Task: estimate the derived from the RPA on the spins' coupling (on r²SCAN+U's orbitals) result for CuMn2(PO4)2 (#2).
Answer: magnitude of the RPA energy difference between FM and the most stable non-FM spin configuration 11 meV per magnetic atom